## Cs4CuAuSb2 (C2/m)
r²SCAN+rVV10 results
cell volume (16 atoms): 636.2 Å³
volume per atom: 39.76 Å³